crystal, symmetry, theory, mean atomic volume [Å3/atom]
hexagonal Zr5Zn3In, P63/mcm, r²SCAN, 19.9
orthorhombic CaYCuTe2Se, Cmcm, r2SCAN+rVV10, 25.9